Computed values

V3Rh4Pt in Pmma, No. 51
functional: r2SCAN
vanadium 3d density of states at the Fermi energy per eV per vanadium atom: 0.64
rhodium 4d density of states at the Fermi energy per eV per rhodium atom: 0.47
platinum 5d density of states at the Fermi energy per eV per platinum atom: 0.42